Calculated properties

PBEsol+SOC gives PtUP2 in #129 a total magnetic moment of 0.38 μB/formula unit.